First-principles data

Task: estimate the r2SCAN result for painite (CaAl9ZrO15(BO3)).
Answer: P_s 0.0 μC/cm2

Task: estimate the r2SCAN result for lithium bismuth oxide (Li5BiO5) [C2/m, monoclinic].
Answer: P_s 0.0 μC/cm2